DFT results

## KP₃O₈ (C2/m, no. 12)
PBEsol results
refractive index at a wavelength of 193 nm: 1.964
absorption index k at 193 nm: 0.132
zero-frequency electronic refractive index (directional average): 1.631